Simulation summary

1. RuAl2 (space group Cmcm): PBEsol+DMFT Sommerfeld coefficient 2.406 mJ/(mol K²)
2. PtPdTe3S (space group #156): PBEsol+DMFT Sommerfeld coefficient 7.638 mJ/(mol K²)
3. BaNiPdP4 (space group #119), ε_[100] = -1.5%, uniaxial: PBEsol+DMFT Sommerfeld coefficient 5.376 mJ/(mol K²)
4. Hf2MoVN2 (space group #6): PBEsol+DMFT Sommerfeld coefficient 9.564 mJ/(mol K²)
5. rhodium (Rh) (space group #194): PBEsol+DMFT Sommerfeld coefficient 3.924 mJ/(mol K²) [observed: Rh (fcc, Fm-3m): Sommerfeld coefficient 4.9 mJ/(mol K²)]
6. Nb4W3Mo2 (space group #164): PBEsol+DMFT Sommerfeld coefficient 10.701 mJ/(mol K²)
7. Rh3Ni (space group Pm-3m), (111) surface, 10.7 Å film: PBEsol+DMFT Sommerfeld coefficient 39.584 mJ/(mol K²)
8. CaNi2SiAs (space group #107): PBEsol+DMFT Sommerfeld coefficient 8.890 mJ/(mol K²)